First-principles data

compound  symmetry  system  theory  remark  result  measured
Mg2B3  C2/m  -  r2SCAN meta-GGA  doubtful: the cell's symmetry or starting geometry may have kept it from a lower structure  ρ 1.996 g/cc; average nearest-neighbor distance 1.888 Å; a-axis length 5.066 Å; b lattice parameter 5.051 Å; lattice constant c 5.300 Å; β (conventional cell) 96.11 deg  -
CeIr5  P6/mmm  -  r2SCAN meta-GGA  -  calculated E<sub>g</sub> (with SOC) 0.00 eV  band gap 0 eV (a metal, no gap)
AgPdSc<sub>4</sub>  F-43m, No. 216  -  r2SCAN meta-GGA  -  interstitial electron count per f.u. 0.58  -
FeLi<sub>7</sub>N<sub>4</sub>  P2<sub>1</sub>/m, No. 11  -  r2SCAN meta-GGA  -  magnetisation μ<sub>0M</sub> 0.33 T; spin polarization at E<sub>F</sub> 100 %  -
V<sub>2</sub>Ta<sub>2</sub>SrO<sub>11</sub>  Cm, No. 8  electron transport  r2SCAN + SOC  -  thermoelectric power at 900 K and a carrier density of 1e+18 cm⁻³ -701 μV/K; thermoelectric power at 900 K and a carrier density of 1e+19 cm⁻³ -503 μV/K; thermoelectric power at 900 K and a carrier density of 1e+20 cm⁻³ -310 μV/K; thermoelectric power at 900 K and a carrier density of 1e+21 cm⁻³ -148 μV/K  -
Hf2Cr3Si  P63/mmc  -  r2SCAN meta-GGA  -  net magnetization 0.00 μB/atom  -
ScYBa<sub>3</sub>S<sub>6</sub>  R-3c, No. 167  -  r2SCAN+rVV10  -  B<sub>0</sub> 56 GPa  -
Cm2SeS  R-3m  -  r2SCAN meta-GGA  -  closest curium–sulfur separation 2.79 Å; closest curium–selenium separation 2.96 Å  -